Simulation summary

Zr6GaP2 (zirconium gallium phosphide) (P-62m, #189) | r²SCAN | mean atomic volume: 19.4 A^3/atom
hexagonal TiBaO3 (P63/mmc, #194), Ta_Ti, 2a (0, 0, 0), allowed μi giving the lowest defect ΔHf | r²SCAN with HSE06 band edges (remark: further charges may be stable; The perfect crystal gains by a distortion that a defect or a carrier set off in another calculation, so it is probably unstable at 0 K, and these numbers are for the undistorted form) | defect formation energy at mid-gap: -1.37 eV
ZnSr2AsN (P21/m, #11) | r²SCAN + SOC (remark: The undoped crystal's own electrons and holes change the coefficient by 10 μV/K or more up to 10¹⁸ per cm³ at 900 K, and the second set's often at heavier doping and lower temperature too. Those values hang on the gap, and on giving electrons and holes the same relaxation time. r2SCAN usually makes a gap too narrow) | thermoelectric power of the undoped crystal at 600 K with density-of-states scattering: 852 μV K⁻¹ | thermoelectric power of the undoped crystal at 900 K with density-of-states scattering: 583 μV K⁻¹
In0.0625Al0.9375As0.6875P0.3125/AlGaAs (Al content 37.5%) heterostructure grown on GaAs(001) | HSE06 + SOC | barrier height for electrons going from the first layer to the second layer: 0.278 eV | barrier height for holes going from the first layer to the second layer: -0.425 eV | computed Eg(first layer): 1.959 eV | computed Eg(second layer): 1.812 eV
V-Mn-Fe compound V3MnFe (C2/m, #12) | r²SCAN | density of electronic states at εF: 0.82 per eV per atom
SrLa3Cr4O12 (strontium lanthanum chromium oxide) (Cm, #8) | r²SCAN+U | magnetic moment per atom: 0.00 μB per atom
CdGa4As4Se (R3m), Se vacancy | r²SCAN with HSE06 band edges | free-to-bound emission linewidth at 300 K (hole capture in charge state -1): 0.23 eV
natisite-type VLi2SiO5 | r²SCAN+U shifted to the HSE06 gap | photon energy hν at the 1 per micron onset of direct absorption: 4.12 eV | computed energy difference ΔE (absorption onset minus band gap): 0.14 eV | photon energy hν at the 10 per micron onset of direct absorption: 6.70 eV | direct-transition absorption coefficient α(589 nm): 0.00 per μm | ideal solar cell efficiency for a 0.5 μm thick absorber with direct absorption only: 0.0 %
NaTl-type AlLi | r²SCAN | B0: 50 GPa
Cu2SnCl6 (copper tin chloride) (R3, #146), nanosheet, 2-layer stack | HSE06+D3 | cleavage energy: 0.19 J/m²
CaCo7O12 (calcium cobalt oxide) (Im-3, #204) | PBEsol (remark: not the ground state) | magnetic moment per atom: 0.35 μB per atom
AgYTeSe (P21, #4) | r²SCAN+rVV10 shifted to the HSE06 gap | zero-frequency electronic refractive index: 2.93 | high-frequency relative permittivity: 8.61 | refractive index at 589 nm: 3.48 | static electronic birefringence: 0.096 | optical anisotropy Δn (589 nm): 0.016 | photon energy hν at the 1 per micron onset of direct absorption: 2.03 eV
LiInGeO4 (Pnma) | r²SCAN | mean atomic volume: 11.7 A^3/atom
La-Cu-Zn compound LaCuZn (Pnma, #62) | r²SCAN | CIE L*: 83 | CIELAB a*: -3 | b*: 6 | C*ab: 7
SrHSBr (P63mc) | HSE06 | computed electronic band gap: 5.16 eV
GaCdAsS (R3m, #160), Gd_Cd | HSE06 (remark: 4f levels left out) | charge-state transition level (+1/0) referenced to the VBM: 1.39 eV | charge-state transition level (+1/0) under the CBM: 0.00 eV
Y-Sc-Pt compound Y2ScPt2 (P4/mbm, #127) | r²SCAN | orbital-resolved DOS at EF for Y 4d (eV⁻¹ per Y atom): 0.58 | orbital-resolved DOS at EF for Sc 3d (eV⁻¹ per Sc atom): 0.84 | orbital-resolved DOS at EF for Pt 5d (eV⁻¹ per Pt atom): 0.11
Ru4Zr2HfGe2Si2 (Immm, #71) | PBEsol | elastic Debye temperature θD: 403.0 K
Ti-Ni-Rh-Sn compound TiNiRhSn (F-43m, #216) | r²SCAN | mean atoms-in-molecules (AIM) basin volume for Ti: 9.9 Å³ | mean atoms-in-molecules (AIM) basin volume for Ni: 13.8 Å³ | mean atoms-in-molecules (AIM) basin volume for Rh: 18.9 Å³ | mean atoms-in-molecules (AIM) basin volume for Sn: 17.1 Å³
Ta-V-Cr-Fe compound Ta4V3CrFe4 (P2/m, #10) | PBEsol | minimum optical phonon frequency ω_min at the Γ point (imaginary modes negative): 84.32 cm^-1
Ba3Zn2As4 (barium zinc arsenide) (C2/m, #12) | HSE06 + SOC | intrinsic carrier concentration at 300 K: 3.3e+19 cm^-3 | intrinsic carrier concentration at 600 K: 6.1e+19 cm^-3 | intrinsic carrier concentration at 900 K: 9.2e+19 cm^-3
Cu-Ag-Zn compound CuAg5Zn2 (Amm2, #38) | r²SCAN | orbital-resolved DOS at EF for Cu 3d (eV⁻¹ per Cu atom): 0.075 | orbital-resolved DOS at EF for Ag 4d (eV⁻¹ per Ag atom): 0.036 | orbital-resolved DOS at EF for Zn 3d (eV⁻¹ per Zn atom): 0.004
MgNi2O4 (magnesium nickel oxide) (Cm, #8) | r²SCAN+U | 11 component of the elastic stiffness tensor in Voigt notation: 294 GPa | 12 component of the elastic stiffness tensor in Voigt notation: 139 GPa | 13 component of the elastic stiffness tensor in Voigt notation: 111 GPa | 22 component of the elastic stiffness tensor in Voigt notation: 278 GPa | 23 component of the elastic stiffness tensor in Voigt notation: 116 GPa | 33 component of the elastic stiffness tensor in Voigt notation: 312 GPa
L1₂-ordered AgPt3, Nb_Pt, on 1 of 24 sublattice sites | SevenNet-l3i5 (machine-learned potential) | ΔE_sub: -1.96 eV
Ho2S3 (holmium sulfide) (Pnma, #62) | r²SCAN (remark: 4f levels left out) | computed electronic band gap: 0.91 eV; vs lab value: Ho2S3 (monoclinic, P21/m): band gap = 2.58 eV
RbY2CuS4 (rubidium yttrium copper sulfide) (Cmcm, #63) | HSE06 | computed electronic band gap: 1.98 eV
P63/mmc MoS2(0001) on Cmce BaSiN2(010) | r²SCAN+rVV10 | W_sep: 0.56 J/m² | shortest interatomic distance across the interface: 3.35 Å | interfacial dipole: 2.73 eV
Mo-Co-Rh compound MoCo2Rh (Ama2, #40) | r²SCAN | n(Mo 4d) per atom summed over filled states: 5.3 | Mo 4d-band center vs. EF (occupied states): -3.22 eV | n(Co 3d) per atom summed over filled states: 7.8 | Co 3d-band center vs. EF (occupied states): -2.35 eV | n(Rh 4d) per atom summed over filled states: 8.2 | Rh 4d-band center vs. EF (occupied states): -3.55 eV
ordered Sc0.25Al0.75N (Cm, #8), H_i | HSE06 | charge-state transition level (+1/−1) referenced to the VBM: 3.05 eV | charge-state transition level (+1/−1) under the CBM: 1.98 eV
Ti-Mn compound Ti5Mn4 (P-3m1, #164) | r²SCAN | enthalpy of formation: -0.10 eV/atom
Al4SrSb2O12 (I4/m, #87), at T = 300 K | r²SCAN | frequency ω at which the normalized cumulative κL reaches 50%: 72 cm^-1 | frequency ω at which the normalized cumulative κL reaches 90%: 327 cm^-1
Ti(0001)/Ca3BiN(100), coincidence cell 2 | r²SCAN+rVV10 | shortest interatomic distance across the interface: 1.89 Å | interfacial dipole: 2.87 eV